Calculated properties

formula  symmetry  system  functional  remark  result
Pb2AlNbO6  Fm-3m  -  BEEF-vdW  -  formation energy per atom -2.22 eV/atom
cubic ZnSe (110) grown on tetragonal CuInS$_{2}$ (110)  -  -  r²SCAN+rVV10  -  work of separation 1.19 J/m^2; closest approach of atoms across the junction 2.30 angstrom; dipole-induced energy shift at the interface -0.04 eV
cubic MgZrIrAl  #216  -  DFT-r2SCAN  -  bulk modulus K 150 GPa
triclinic Na$_{2}$ZrGe$_{2}$O$_{7}$  #2  -  DFT-r2SCAN  -  bulk modulus divided by modulus of rigidity 2.13; v$_{l}$ 5.66 km/s; S-wave velocity V$_{S}$ 3.04 km/s; average sound velocity 3.40 km/s; θ$_{D}$ 425 K; minimum lattice thermal conductivity 1.2 W m⁻¹ K⁻¹
GeSe on SnSb2Te4  -  -  r²SCAN+rVV10 with HSE06 band edges  -  conduction-band edge of GeSe above that of SnSb$_{2}$Te$_{4}$ 1.225 eV
orthorhombic PtAg$_{6}$Au$_{5}$  #71  -  DFT-r2SCAN  -  mean ε2 over 800–2500 nm (interband only, no Drude term) 26
monoclinic TcC$_{4}$H$_{6}$S$_{4}$  #12  -  r²SCAN+rVV10  -  V$_{zz}$(Tc) 12.6 ×10²¹ V/m²; asymmetry parameter of the electric field gradient at Tc 0.69; Tc NQCC (absolute value) 39.4 MHz; highest NQR transition frequency for Tc 6.30 MHz
cubic MgRuPdIn  #216  -2.4% biaxial strain in the (111) plane, other dimensions held  DFT-HSE06  without LO-TO splitting  highest phonon wavenumber at q = 0 (without LO–TO splitting) 309 cm^-1